Q: What does r²SCAN+D3(BJ) give for trigonal Pt$_{4}$S$_{3}$Se$_{5}$ (P3m1)?
A: The cell volume V is 240.4 Å³, the number of atoms in the cell is 12 and the volume per atom is 20.04 Å³.

Task: estimate the r²SCAN+rVV10 result for trigonal RuLiRb$_{2}$Cl$_{6}$ (P$\bar{3}$m1).
Answer: cell volume V (10 atoms) 244.3 Å³

Q: What does r²SCAN give for rhombohedral LuCaSe$_{2}$ (R$\bar{3}$m)?
A: The cell volume V (hexagonal axes, 12 atoms) is 284.5 Å³ and the volume per atom is 23.71 Å³.

Task: estimate the r²SCAN result for CdI3 (C2).
Answer: cell volume V (Z = 4) 727.3 Å³ and volume per atom 45.46 Å³

Task: estimate the r²SCAN result for ZnSnN2 (Pmc21).
Answer: cell volume V (8 atoms) 107.8 Å³

Task: estimate the GGA-PBE result for rhombohedral Al$_{2}$Co$_{4}$NbTi (R$\bar{3}$m).
Answer: cell volume V (hexagonal axes, 24 atoms) 308.3 Å³ and volume per atom 12.85 Å³

Task: estimate the r²SCAN+rVV10 result for monoclinic AuGe$_{2}$Te$_{2}$ (C2/c).
Answer: cell volume V (Z = 4) 513.4 Å³ and volume per atom 25.67 Å³

Task: estimate the r²SCAN result for tetragonal Ca$_{2}$LiNSe (P4/mmm).
Answer: cell volume V 92.18 Å³, number of formula units Z 1 and volume per atom 18.44 Å³

Task: estimate the r²SCAN result for orthorhombic Pt$_{3}$As$_{2}$P$_{4}$ (Pbca).
Answer: cell volume V (36 atoms) 591.8 Å³

Task: estimate the CHGNet 0.3.0 (machine-learned potential) result for cubic perovskite caesium calcium bromide (Pm$\bar{3}$m).
Answer: cell volume V 192.8 Å³, number of atoms in the cell 5 and volume per atom 38.56 Å³

Q: What does r²SCAN give for Mg2InRu3Ir3Sn3 (Imm2)?
A: The cell volume V is 381.0 Å³ and the number of atoms in the cell is 24.

Task: estimate the HSE result for Na2MnSnS4 (I-4, tetragonal) (remark: doubtful: it relaxed to a cell whose proportions differ from the given one's by over 8%).
Answer: cell volume V 415.7 Å³, number of formula units Z 2 and volume per atom 25.98 Å³

Task: estimate the MACE-MPA-0 (machine-learned potential) result for monoclinic BiAg$_{6}$SbO$_{8}$ (P2).
Answer: cell volume V (16 atoms) 243.1 Å³

Q: What does HSE give for orthorhombic BaBi$_{2}$Nb$_{2}$O$_{9}$ (BBN) (Fmm2)?
A: The cell volume V (112 atoms) is 1620 Å³.

Task: estimate the r²SCAN result for orthorhombic In$_{3}$CuAgNi$_{3}$ (Pmm2).
Answer: cell volume V (8 atoms) 126.0 Å³

Q: What does GGA-PBEsol give for rhombohedral MoHfLi$_{2}$O$_{6}$ (R3)?
A: The cell volume V (hexagonal axes, 30 atoms) is 332.6 Å³.

Q: What does r²SCAN give for orthorhombic MgCaF$_{4}$ (Cmc2$_{1}$)?
A: The cell volume V (Z = 4) is 295.9 Å³.

Q: What does GGA-PBEsol give for dolomite-type BaB$_{2}$SnO$_{6}$?
A: The cell volume V (hexagonal axes, Z = 3) is 385.2 Å³ and the volume per atom is 12.84 Å³.

Q: What does r²SCAN give for monoclinic Nb$_{5}$C$_{4}$ (C2/m)?
A: The cell volume V (Z = 2) is 222.3 Å³.

Task: estimate the GGA-PBEsol result for orthorhombic NiMgSi (Cmcm).
Answer: cell volume V 319.2 Å³ and number of atoms in the cell 24

Q: What does r²SCAN+rVV10 give for triclinic LiPdI$_{4}$O$_{12}$ (P$\bar{1}$)?
A: The cell volume V (Z = 1) is 251.8 Å³.

Q: What does EAM (force field) give for tetragonal PdCoZr$_{4}$ (P4/mcc)?
A: The cell volume V is 236.2 Å³ and the number of atoms in the cell is 12.

Task: estimate the r²SCAN+rVV10 result for triclinic C$_{24}$H$_{38}$Br$_{2}$NiO$_{2}$P$_{2}$ (P$\bar{1}$).
Answer: cell volume V (69 atoms) 628.6 Å³

Task: estimate the r²SCAN result for CoPdPt2Ni4Ge2Si2 (I4mm).
Answer: cell volume V (24 atoms) 304.2 Å³ and volume per atom 12.68 Å³